DFT results

1. orthorhombic Rh2Ge (No. 62): OFR2 cell volume (Z = 4) 165.0 Å³